{"compound": "BaMgCd₂O₄", "space_group": "P4/mmm", "method": "MACE-MPA-0 (machine-learned potential)", "unit cell volume (Z = 1) [Å³]": 125.1}
{"compound": "B2 TiRu", "space_group": "Pm-3m", "method": "PBE", "unit cell volume [Å³]": 29.29, "number of formula units Z": 1}
{"compound": "CdPbGe2P4", "space_group": "I-4", "method": "HSEsol", "unit cell volume (16 atoms) [Å³]": 371.9}
{"compound": "PtAu₂", "space_group": "P-3m1", "method": "HSE06", "unit cell volume [Å³]": 49.88, "number of formula units Z": 1}
{"compound": "LaNiSi", "space_group": "I4₁md", "method": "r2SCAN", "unit cell volume (12 atoms) [Å³]": 244.9}
{"compound": "Na₂LiAg₃C₆", "space_group": "R32", "method": "PBEsol", "unit cell volume (hexagonal axes) [Å³]": 708.6, "number of formula units Z": 3}
{"compound": "KMnO₂", "space_group": "Pmmn", "method": "r²SCAN+rVV10", "unit cell volume [Å³]": 103.0, "number of formula units Z": 2}
{"compound": "Ni₃Ag₃Al₂", "space_group": "Pmm2", "method": "LDA", "unit cell volume [Å³]": 105.6, "number of atoms in the cell": 8, "volume per atom [Å³]": 13.21}
{"compound": "Al₂TaAsO₈", "space_group": "Cmmm", "method": "AM05", "unit cell volume [Å³]": 233.2, "number of formula units Z": 2}
{"compound": "TlMoO₄", "space_group": "P-3", "method": "r2SCAN", "unit cell volume (12 atoms) [Å³]": 222.0}
{"compound": "half-Heusler MgAgSb", "method": "PBEsol", "unit cell volume (12 atoms) [Å³]": 270.8}
{"compound": "BiMnO4", "space_group": "I41/amd", "method": "r2SCAN", "unit cell volume (24 atoms) [Å³]": 335.0}